At the r2SCAN with HSE06 band edges level, V on As's site in Ga2Al2As2O9 (Pbam) shows a ZPL energy for electron capture by the +1 charge state of 3.23 eV, a relaxation energy E_rel (electron capture, initial charge +1) of 1.19 eV, a mean energy of the phonons coupled to electron capture by a center of charge +1 of 82 meV, a lower bound to the Huang-Rhys S factor for electron capture at a centre in charge state +1 of 14.5 and a PL peak position for radiative electron capture by the +1 charge state of 2.04 eV.
At the r2SCAN with HSE06 band edges level, Zn on V's site in brannerite-type ZnV2O6 (C2/m) (remark: further charges may be stable) shows a ZPL energy for hole capture by the -3 charge state of 2.07 eV, a dFC (hole capture, initial charge state -3) of 0.67 eV, a mean phonon energy of the q → q + 1 hole-capture transition with q = -3 of 45 meV, a S (Huang–Rhys, lower bound) for h⁺ capture at q = -3 of 14.8, a classical hole capture barrier from the configuration coordinate diagram (initial charge -3) of 0.74 eV and an emission peak energy for radiative hole capture in charge state -3 of 1.40 eV.
At the r2SCAN with HSE06 band edges level, a substitutional Se impurity at the O site in bixbyite indium oxide (#206) (remark: further charges may be stable) shows a ZPL energy for hole capture by the 0 charge state of 1.47 eV, a dFC (hole capture, initial charge state 0) of 0.70 eV, a mean phonon energy of the q → q + 1 hole-capture transition with q = 0 of 37 meV, a S (Huang–Rhys, lower bound) for h⁺ capture at q = 0 of 18.8, a classical hole capture barrier from the configuration coordinate diagram (initial charge 0) of 0.21 eV and an emission peak energy for radiative hole capture in charge state 0 of 0.77 eV.
According to r2SCAN with HSE06 band edges, a substitutional Ho impurity at the Sr site in Mg2SrS3 (#164) (remark: further charges may be stable) has a ZPL energy for hole capture by the 0 charge state of 3.04 eV, a dFC (hole capture, initial charge state 0) of 0.35 eV, a mean phonon energy of the q → q + 1 hole-capture transition with q = 0 of 32 meV, a S (Huang–Rhys, lower bound) for h⁺ capture at q = 0 of 11.0, a classical hole capture barrier from the configuration coordinate diagram (initial charge 0) of 5.11 eV and an emission peak energy for radiative hole capture in charge state 0 of 2.69 eV.
According to r2SCAN with HSE06 band edges, a S-on-Zn antisite defect in Zn2SeS (#160) (site 3a at 0 0 0) (remark: further charges may be stable) has a ZPL energy for hole capture by the -2 charge state of 1.57 eV, a dFC (hole capture, initial charge state -2) of 0.64 eV, a mean phonon energy of the q → q + 1 hole-capture transition with q = -2 of 13 meV, a S (Huang–Rhys, lower bound) for h⁺ capture at q = -2 of 48.1, a classical hole capture barrier from the configuration coordinate diagram (initial charge -2) of 0.34 eV and an emission peak energy for radiative hole capture in charge state -2 of 0.93 eV.
At the r2SCAN with HSE06 band edges level, a Se-on-Zn antisite defect in Zn7MgSe8 (#216) (site 4b at 0.5 0.5 0.5) shows a ZPL energy for electron capture by the +1 charge state of 1.78 eV, a relaxation energy E_rel (electron capture, initial charge +1) of 0.42 eV, a mean energy of the phonons coupled to electron capture by a center of charge +1 of 22 meV, a lower bound to the Huang-Rhys S factor for electron capture at a centre in charge state +1 of 19.0, a classical activation energy for non-radiative electron capture by a centre of charge +1 of 1.13 eV and a PL peak position for radiative electron capture by the +1 charge state of 1.37 eV.
According to r2SCAN with HSE06 band edges, a substitutional Mo impurity at the vanadium site in ScVO4 (scandium vanadate) (#63) (remark: further charges may be stable) has a ZPL energy for hole capture by the 0 charge state of 3.84 eV, a dFC (hole capture, initial charge state 0) of 1.02 eV, a mean phonon energy of the q → q + 1 hole-capture transition with q = 0 of 93 meV, a S (Huang–Rhys, lower bound) for h⁺ capture at q = 0 of 11.0, a classical hole capture barrier from the configuration coordinate diagram (initial charge 0) of 1.95 eV and an emission peak energy for radiative hole capture in charge state 0 of 2.82 eV.
According to r2SCAN with HSE06 band edges, H at an interstitial site in BeGeP2 (#122) has a ZPL energy for hole capture by the -1 charge state of 1.12 eV, a dFC (hole capture, initial charge state -1) of 0.43 eV, a mean phonon energy of the q → q + 1 hole-capture transition with q = -1 of 35 meV, a S (Huang–Rhys, lower bound) for h⁺ capture at q = -1 of 12.2, a classical hole capture barrier from the configuration coordinate diagram (initial charge -1) of 0.28 eV and an emission peak energy for radiative hole capture in charge state -1 of 0.69 eV.